DFT results

Calculations on ZnCuAgSiTe4 [I-4] with TASK yield a direction-averaged hole mass m_h (harmonic mean) of 0.455 m_e.
Calculations on C7H10Se5 [P1] with BEEF-vdW (remark: doubtful) yield a direction-averaged hole mass m_h (harmonic mean) of 3.255 m_e.
With DFT-PBEsol, we obtain for Ba2ZnO3 [Cmc21] a direction-averaged hole mass m_h (harmonic mean) of 1.203 m_e, a G_H of 26.09 GPa, an E_Hill of 69.01 GPa, a Poisson's ratio (Hill) of 0.323 and a longitudinal sound speed in the polycrystalline material of 4.056 km/s.
With DFT-PBEsol, we obtain for MgS [P63mc] a direction-averaged hole mass m_h (harmonic mean) of 0.745 m_e.
With GAM, we obtain for Ta2CaO6 [P4/mmm] (remark: doubtful) a direction-averaged hole mass m_h (harmonic mean) of 1.583 m_e.
Calculations on TlAgRb2F6 [Fm-3m] with DFT-PBEsol (remark: doubtful: the gap is so narrow that the bands may be inverted) yield a direction-averaged hole mass m_h (harmonic mean) of 1.346 m_e.
Calculations on BaGe3TeSe3 [Cm] with DFT-r2SCAN yield a direction-averaged hole mass m_h (harmonic mean) of 0.628 m_e.
With optB88-vdW, we obtain for ordered Hf0.75Zr0.25S2 [R-3m] (+3.6% uniaxial strain along [1-100]) a direction-averaged hole mass m_h (harmonic mean) of 0.364 m_e.
Calculations on GaCu2LuS4 [I-4] with DFT-PBEsol (remark: doubtful) yield a direction-averaged hole mass m_h (harmonic mean) of 1.323 m_e.
Calculations on Cd2AgSbSe4 [Cm] with DFT-r2SCAN (remark: doubtful) yield a direction-averaged hole mass m_h (harmonic mean) of 1.924 m_e.
With DFT-r2SCAN, we obtain for Cd4BeS5 [I-4] a direction-averaged hole mass m_h (harmonic mean) of 0.417 m_e.
With GLLB-SC, we obtain for ordered Hf0.5Zr0.5Mo2O8 [C2] (at 10 GPa) a direction-averaged hole mass m_h (harmonic mean) of 2.224 m_e.
With HISS, we obtain for RhBr3 [C2/m] (remark: doubtful) a direction-averaged hole mass m_h (harmonic mean) of 2.272 m_e.
Calculations on Y2CSe [R3m] with DFT-r2SCAN yield a direction-averaged hole mass m_h (harmonic mean) of 0.602 m_e.
Calculations on HfZrSiO6 [I4mm] with DFT-PBEsol yield a direction-averaged hole mass m_h (harmonic mean) of 0.992 m_e.
Calculations on Lu3Se2SF3 [R32] with DFT-PBEsol yield a direction-averaged hole mass m_h (harmonic mean) of 0.437 m_e, a G_H of 49.08 GPa, an E_Hill of 127.9 GPa, a second-order elastic constant C11 of 198.1 GPa and a second-order elastic constant C12 of 118.6 GPa.
With rVV10, we obtain for a two-dimensional structure of ordered MoSe0.5Te1.5 [Cm] (1 layer) a direction-averaged hole mass m_h (harmonic mean) of 0.743 m_e.
With DFT-HSE06, we obtain for CdMnTe2 [Pmm2] (remark: not the ground state) a direction-averaged hole mass m_h (harmonic mean) of 0.244 m_e and a maximum site-projected spin moment of 4.692 μ_B.
Calculations on ordered Cd0.5Zn0.5Al0.5In1.5O4 [R3m] with r²SCAN+rVV10 (remark: doubtful) yield a direction-averaged hole mass m_h (harmonic mean) of 1.335 m_e.
With vdW-DF-cx, we obtain for brannerite-type V2ZnO6 (-2% uniaxial strain along [001]) a direction-averaged hole mass m_h (harmonic mean) of 1.232 m_e.
With BEEF-vdW, we obtain for Ag3TaSSe3 [R3m] a direction-averaged hole mass m_h (harmonic mean) of 0.752 m_e.
With BEEF-vdW, we obtain for GeZrSnO6 [Cm] a direction-averaged hole mass m_h (harmonic mean) of 3.991 m_e.
With DFT-r2SCAN, we obtain for Al3In4PAs6 [R3m] a direction-averaged hole mass m_h (harmonic mean) of 0.181 m_e.
With r²SCAN+D4, we obtain for SrBaSbF [P4/nmm] a direction-averaged hole mass m_h (harmonic mean) of 0.809 m_e.